Task: estimate the PBEsol on HSE06 bands result for electrons in 4H-SiC (space group P63mc) (remark: The power factor isn't converged with the carriers' mesh of wavevectors).
Answer: all-valley density-of-states mass m_DOS at 300 K 0.76 m0, band-edge effective density of states at T = 300 K 1.7 ×10¹⁹ per cm³, model-predicted Seebeck coefficient α at a doping level of 1e18 cm⁻³ and T = 300 K -400 μV/K, calculated maximum power factor S²σ at T = 300 K 89 μW/(cm K²), ion-clamped dielectric constant 6.40 and static relative permittivity 9.8